DFT results

* ZnGaAlO₄ (space group No. 74), vacancy on the Zn sublattice (VZn): r²SCAN with HSE06 band edges E_ZPL (electron capture, initial charge -1) 2.86 eV, relaxation energy E_rel (electron capture, initial charge -1) 1.20 eV, average phonon energy for electron capture in charge state -1 72 meV, Huang–Rhys factor S (lower bound, electron capture, q = -1) 16.7, classical electron capture barrier for charge state -1 0.58 eV, photoluminescence peak energy for radiative recombination of a conduction-band electron with the defect in charge state -1 1.66 eV
* anti-CdCl2-type Cs2O (space group R-3m), Sr on Cs's site: r²SCAN+rVV10 with HSE06 band edges ZPL position for hole capture by a center of charge 0 1.73 eV, reorganization energy for hole capture by the q = 0 defect 0.50 eV, average phonon energy ⟨ħω⟩ for hole trapping at a defect of charge 0 23 meV, classical energy barrier for hole capture by multiphonon emission at charge 0 0.75 eV, PL peak position for radiative hole capture by the 0 charge state 1.23 eV, full width at half maximum of the emission band at 300 K for hole capture at charge 0 0.39 eV
* α-V₂O₅, Cl-on-O substitution (Cl_O), Wyck. 4e, frac. coords [0.25, 0.1, 0.49]: hybrid DFT (HSE06) (remark: further charges may be stable) ZPL position for hole capture by a center of charge 0 2.15 eV, reorganization energy for hole capture by the q = 0 defect 0.74 eV, average phonon energy ⟨ħω⟩ for hole trapping at a defect of charge 0 93 meV, lower limit on the Huang–Rhys factor for hole capture by a center of charge 0 8.0, classical energy barrier for hole capture by multiphonon emission at charge 0 0.66 eV, PL peak position for radiative hole capture by the 0 charge state 1.40 eV
* LiMg₂RuH₇ (space group No. 194), interstitial Li (Liᵢ): r²SCAN with HSE06 band edges ZPL position for hole capture by a center of charge 0 4.19 eV, reorganization energy for hole capture by the q = 0 defect 0.45 eV, average phonon energy ⟨ħω⟩ for hole trapping at a defect of charge 0 107 meV, lower limit on the Huang–Rhys factor for hole capture by a center of charge 0 4.2, classical energy barrier for hole capture by multiphonon emission at charge 0 7.83 eV, PL peak position for radiative hole capture by the 0 charge state 3.74 eV
* low cordierite Mg₂Al₄Si₅O₁₈, vacancy on the Mg sublattice (VMg): r²SCAN with HSE06 band edges (remark: further charges may be stable) E_ZPL (electron capture, initial charge -1) 3.65 eV, relaxation energy E_rel (electron capture, initial charge -1) 1.46 eV, average phonon energy for electron capture in charge state -1 86 meV, Huang–Rhys factor S (lower bound, electron capture, q = -1) 17.0, classical electron capture barrier for charge state -1 0.81 eV, photoluminescence peak energy for radiative recombination of a conduction-band electron with the defect in charge state -1 2.18 eV
* LiAsSe2 (space group Cc), Sn on As's site: r²SCAN with HSE06 band edges ZPL position for hole capture by a center of charge -1 0.70 eV, reorganization energy for hole capture by the q = -1 defect 0.18 eV, average phonon energy ⟨ħω⟩ for hole trapping at a defect of charge -1 17 meV, lower limit on the Huang–Rhys factor for hole capture by a center of charge -1 10.5, classical energy barrier for hole capture by multiphonon emission at charge -1 0.37 eV, PL peak position for radiative hole capture by the -1 charge state 0.52 eV
* orthorhombic SiAs₂, Te-on-As substitution (TeAs), Wyck. 4h, x/a = 0.1, y/b = 0.61, z/c = 0.5: r²SCAN+rVV10 with HSE06 band edges (remark: further charges may be stable) ZPL position for hole capture by a center of charge 0 1.02 eV, reorganization energy for hole capture by the q = 0 defect 0.30 eV, average phonon energy ⟨ħω⟩ for hole trapping at a defect of charge 0 21 meV, lower limit on the Huang–Rhys factor for hole capture by a center of charge 0 14.1, classical energy barrier for hole capture by multiphonon emission at charge 0 0.44 eV, PL peak position for radiative hole capture by the 0 charge state 0.72 eV
* monoclinic ZnWO₄, C-on-O substitution (CO), Wyckoff position 4g (0.28, 0.39, 0.06): r²SCAN with HSE06 band edges (remark: further charges may be stable) E_ZPL (electron capture, initial charge +3) 2.24 eV, relaxation energy E_rel (electron capture, initial charge +3) 1.09 eV, photoluminescence peak energy for radiative recombination of a conduction-band electron with the defect in charge state +3 1.15 eV, emission linewidth at 300 K for electron capture by the +3 charge state 0.65 eV
* NdOCl (space group No. 129), N-on-O substitution (NO): r²SCAN with HSE06 band edges E_ZPL (electron capture, initial charge 0) 3.74 eV
* Tm₃B₅O₁₂ (space group No. 53), Be-on-B substitution (BeB), Wyckoff site 8i, x = 0.2, y = 0.47, z = 0.15: r²SCAN with HSE06 band edges (remark: further charges may be stable) E_ZPL (electron capture, initial charge 0) 5.67 eV, relaxation energy E_rel (electron capture, initial charge 0) 1.30 eV, average phonon energy for electron capture in charge state 0 84 meV, Huang–Rhys factor S (lower bound, electron capture, q = 0) 15.5, classical electron capture barrier for charge state 0 3.68 eV, photoluminescence peak energy for radiative recombination of a conduction-band electron with the defect in charge state 0 4.37 eV
* CaB₄S₇ (space group No. 31), vacancy on the B sublattice (VB), 4b site (0.25, 0.17, 0.39): r²SCAN with HSE06 band edges (remark: further charges may be stable) E_ZPL (electron capture, initial charge -2) 1.90 eV, relaxation energy E_rel (electron capture, initial charge -2) 0.45 eV, average phonon energy for electron capture in charge state -2 46 meV, Huang–Rhys factor S (lower bound, electron capture, q = -2) 9.8, classical electron capture barrier for charge state -2 1.18 eV, photoluminescence peak energy for radiative recombination of a conduction-band electron with the defect in charge state -2 1.45 eV
* ordered Hf₀.₂₅Zr₀.₇₅O₂ (space group No. 1), Nb-on-Hf substitution (NbHf): hybrid DFT (HSE06) ZPL position for hole capture by a center of charge 0 3.69 eV, reorganization energy for hole capture by the q = 0 defect 0.94 eV, average phonon energy ⟨ħω⟩ for hole trapping at a defect of charge 0 75 meV, lower limit on the Huang–Rhys factor for hole capture by a center of charge 0 12.4, classical energy barrier for hole capture by multiphonon emission at charge 0 2.03 eV, PL peak position for radiative hole capture by the 0 charge state 2.75 eV
* monoclinic perovskite BiScO₃, Bi on the Sc site (BiSc), 4c lattice site at (0.25, 0.25, 0) in reduced coordinates: r²SCAN with HSE06 band edges (remark: further charges may be stable) ZPL position for hole capture by a center of charge +1 2.02 eV, reorganization energy for hole capture by the q = +1 defect 1.13 eV, average phonon energy ⟨ħω⟩ for hole trapping at a defect of charge +1 50 meV, full width at half maximum of the emission band at 300 K for hole capture at charge +1 0.65 eV
* MgMoN₂ (space group No. 194), vacancy on the N sublattice (VN): r²SCAN with HSE06 band edges ZPL position for hole capture by a center of charge -1 0.66 eV, reorganization energy for hole capture by the q = -1 defect 0.17 eV, average phonon energy ⟨ħω⟩ for hole trapping at a defect of charge -1 59 meV, lower limit on the Huang–Rhys factor for hole capture by a center of charge -1 2.8, classical energy barrier for hole capture by multiphonon emission at charge -1 0.36 eV, PL peak position for radiative hole capture by the -1 charge state 0.50 eV
* AgAlP₂S₆ (space group No. 43), vacancy on the P sublattice (VP): r²SCAN with HSE06 band edges E_ZPL (electron capture, initial charge 0) 1.48 eV, relaxation energy E_rel (electron capture, initial charge 0) 0.42 eV, average phonon energy for electron capture in charge state 0 47 meV, classical electron capture barrier for charge state 0 0.68 eV, photoluminescence peak energy for radiative recombination of a conduction-band electron with the defect in charge state 0 1.06 eV, emission linewidth at 300 K for electron capture by the 0 charge state 0.39 eV
* ordered Mg₀.₇₅Hg₀.₂₅S (space group No. 31), Co-on-Mg substitution (CoMg), Wyckoff position 2a (0, 0.17, 0): r²SCAN with HSE06 band edges E_ZPL (electron capture, initial charge +1) 2.47 eV, relaxation energy E_rel (electron capture, initial charge +1) 0.38 eV, average phonon energy for electron capture in charge state +1 35 meV, Huang–Rhys factor S (lower bound, electron capture, q = +1) 10.7, classical electron capture barrier for charge state +1 2.89 eV, photoluminescence peak energy for radiative recombination of a conduction-band electron with the defect in charge state +1 2.09 eV